DFT results

CHo2N6Si4 (P21/c, monoclinic), carbon-on-nitrogen antisite defect, at (0.46, 0.71, 0.99), Wyckoff 4e, for the growth condition that minimizes the defect's E_f
functional: r2SCAN with HSE06 band edges
formation energy with Fermi level at valence band top (charge +1): 1.68 eV
formation energy with Fermi level at valence band top (charge 0): 2.17 eV
formation energy with Fermi level at valence band top (charge -1): 3.80 eV

pyrochlore Bi2O7Pt2, positive charge carriers (holes)
functional: r2SCAN+SOC
remark: The undoped crystal's own electrons and holes change the coefficient by 10 μV/K or more up to 10¹⁸ per cm³ at 600 K and up to 10¹⁹ at 900 K, and the second set's often at heavier doping and lower temperature too. Those values hang on the gap, and on giving electrons and holes the same relaxation time. r2SCAN usually makes a gap too narrow. HSE06 gives these bands a gap of 1.83 eV
Seebeck coefficient at 300 K (doping 1e+18 per cm³): 522 μV/K
Seebeck coefficient at 300 K (doping 1e+19 per cm³): 326 μV/K
Seebeck coefficient at 300 K (doping 1e+20 per cm³): 148 μV/K
Seebeck coefficient at 300 K (doping 1e+21 per cm³): 40 μV/K

AuBi6Pd3Sb2 (R-3, rhombohedral)
functional: r2SCAN+rVV10
resistivity times mean free path along worst axis: 23.0 ×10⁻¹⁶ Ω m²

WSeTe/PdSe2 heterobilayer
functional: r2SCAN+rVV10 with HSE06 band edges
electron barrier from the lower sheet into the upper: 0.418 eV

NaP2S6Tb(101) slab (P-1, triclinic), 2 S termination above S, from the bulk band edges
functional: DFT-r2SCAN
remark: 4f levels left out
surface ionization energy: 6.2 eV

ZnS(110) [F-43m]/CaMg2As2(0001) [P-3m1] heterojunction
functional: r2SCAN+rVV10 with HSE06 band edges
valence offset (film less substrate): -1.37 eV
conduction offset (film less substrate): 0.187 eV

SrAg2F6 (Cmcm)
functional: DFT-r2SCAN
mean Bader charge (Ag): 1.24 e
mean Bader charge (Sr): 1.74 e
mean Bader charge (F): -0.70 e

Mo2Nb3Ta2(0001) slab (R-3m, rhombohedral)
functional: DFT-r2SCAN
surface energy: 2.8 J/m2

Fe3N2 (I4/mmm, tetragonal)
functional: DFT-r2SCAN
density of states within about 0.2 eV of the Fermi level: 0.660 states/eV per atom
spin polarisation near the Fermi level: -42.18 %
largest spin moment on one atom: 2.488 μB

CoO6TeY (P-31c, trigonal)
functional: r2SCAN+U
vibrational free energy (50 K): 76 meV/atom
vibrational free energy (100 K): 75 meV/atom
vibrational free energy (200 K): 69 meV/atom
vibrational free energy (298 K): 55 meV/atom
vibrational free energy (600 K): -19 meV/atom
vibrational free energy (1000 K): -172 meV/atom

CaMn7O12 (Im-3, cubic)
functional: r2SCAN+U
plasma frequency: 2.83 eV
rms Fermi velocity: 5.06 ×10⁵ m/s
resistivity times mean free path: 31.3 ×10⁻¹⁶ Ω m²
spin polarisation of current: 100 %

Sr2IrCuC (P4/mmm)
functional: DFT-r2SCAN
width of hyperbolic range: 0.44 eV
mean interband ε2 from 800 to 2500 nm: 9.6

C7H2N4O4 (P21/c, monoclinic)
functional: r2SCAN+SOC
valence spin splitting: 0.00 meV
valence spin splitting coefficient α: 0.00 eV Å
conduction spin splitting: 0.00 meV
conduction spin splitting coefficient α: 0.00 eV Å

AgAu2Mg (Fm-3m, cubic)
functional: DFT-r2SCAN
mean Bader basin volume (Mg): 5.7 Å³
mean Bader basin volume (Ag): 16.6 Å³
mean Bader basin volume (Au): 23.8 Å³

AuBaLaSe2Te (Cmcm, orthorhombic), lanthanum vacancy defect, at the allowed chemical potentials that minimize its formation energy
functional: r2SCAN+rVV10 with HSE06 band edges
remark: further charges may be stable
formation energy with Fermi level at valence band top (charge +1): 2.56 eV
formation energy with Fermi level at valence band top (charge -3): 3.81 eV

CuFe2Ga (P4/mmm, tetragonal)
functional: DFT-r2SCAN
states at the Fermi level per eV per atom of its element (Fe 3d): 0.57
states at the Fermi level per eV per atom of its element (Cu 3d): 0.12
states at the Fermi level per eV per atom of its element (Ga 4s): 0.030
states at the Fermi level per eV per atom of its element (Ga 4p): 0.28